tetragonal Ca4In2N (101) (I41/amd, tetragonal) (outermost layer Ca, subsurface CaN, Ca and In) was studied in r²SCAN, where its work function equals 2.58 eV.